First-principles data

With r2SCAN, we obtain for TaCr2Si6 (space group #21) a largest spin moment within a sphere of 0.69 μB.
Calculations on KV5S8 (space group #8) with r2SCAN yield an elastic constant (C46) of 11.6 GPa.